First-principles data

Cs3TaS2Se2 (Fmm2), +2% biaxial strain in (001), no Poisson relaxation
functional: DD-r2SCANH
theoretical electronic band gap: 4.6 eV

CaSnSiO5 (C2/c)
functional: GW (G0W0@r2SCAN)
theoretical electronic band gap: 6.3 eV

Li2Sr5Cl12 (C2/m)
functional: hybrid DFT (HSE06)
theoretical electronic band gap: 6.2 eV

K8H3Br4Cl (R-3m)
functional: hybrid DFT (HSE06)
theoretical electronic band gap: 4.9 eV

Na2TlNbSe4 (Fmm2)
functional: hybrid DFT (HSE06)
theoretical electronic band gap: 2.2 eV

Ag2Br2Cl (C2/m)
functional: hybrid DFT (HSE06)
theoretical electronic band gap: 0.0 eV

MgSc2Au (P4/mmm)
functional: hybrid DFT (HSE06)
theoretical electronic band gap: 0.0 eV

Ni2RhI6 (C2/m)
functional: hybrid DFT (HSE06)
theoretical electronic band gap: 0.8 eV

beta-Si3N4
functional: hybrid DFT (HSE06)
theoretical electronic band gap: 5.8 eV
measured: Si3N4 (amorphous): band gap = 5.0 eV (approximate value)

Ge6Si3C (R3m)
functional: AM05
theoretical electronic band gap: 0.0 eV

Rb4KCu3F12 (I4/mmm)
functional: hybrid DFT (HSE06)
theoretical electronic band gap: 1.9 eV

YCo2SiP (I4mm)
functional: DFT (r2SCAN)
theoretical electronic band gap: 0.0 eV